Crystal; Symmetry; Theory; Result
Sc5Si2Se2; #64; DFT-r2SCAN; unit-cell volume (36 atoms) 694.4 Å³
Ba3ScS4Cl; #140; DFT-PBE; "cell volume 1034 Å³; number of formula units Z 4; volume per atom 28.72 Å³"
rutile molybdenum dioxide; #136; r²SCAN+U; cell volume (Z = 2) 69.36 Å³
PbAu2GeO4; #23; DFT-r2SCAN; "unit cell volume 263.9 Å³; number of atoms in the cell 16"
Au2VSb; I4/mmm; r²SCAN+rVV10; "cell volume V (Z = 2) 153.0 Å³; volume per atom 19.12 Å³"
Sr4InP; #15; DFT-r2SCAN; "unit cell volume (Z = 4) 912.2 Å³; volume per atom 38.01 Å³"
SrPd4Si; #62; DFT-r2SCAN; "cell volume 442.8 Å³; number of atoms in the cell 24"
Tb2Fe2Si2C; #12; DFT-r2SCAN; volume of the conventional unit cell (14 atoms) 220.6 Å³